Calculated properties

SevenNet-l3i5+D3(BJ) (machine-learned potential) predicts that BrF3 (Cmc21) has a conventional cell volume (Z = 4) of 249.2 Å³.